Computed values

ordered Ta1.5Nb0.5W (space group P4/mmm, tetragonal) by HSE12 => min. optical phonon freq. at Γ (imag. as negative) 50.53 cm^-1
TaAuCu (space group P-6m2) by HSE06 => min. optical phonon freq. at Γ (imag. as negative) 72.50 cm^-1
CuAl8 (space group I4/mmm) by PET-OMat-S (machine-learned potential) => min. optical phonon freq. at Γ (imag. as negative) 66.90 cm^-1
CaMgAsO4F (space group C2/c) by PBEsol => min. optical phonon freq. at Γ (imag. as negative) 44.01 cm^-1, direction-averaged optical dielectric constant 3.019, mean long-wavelength refractive index 1.738 [lab value: refractive index 1.66 (tilasite, single crystal, at 589 nm, single listed index)]